DFT results

Na3CoO3 (P-1) (at 300 K) was studied in r2SCAN+U, where its median mean free path Λ of thermal energy carriers equals 15 nm, its median group velocity of heat-carrying phonons equals 2.9 km/s and its median τ of heat-carrying phonons equals 4.5 ps.

Ca₂FeTeO₆ (P1̄) was studied in r2SCAN+U, where its number of 2p electrons per oxygen atom in filled states equals 5.2 and its occupied O 2p band center relative to the valence band maximum equals -3.83 eV.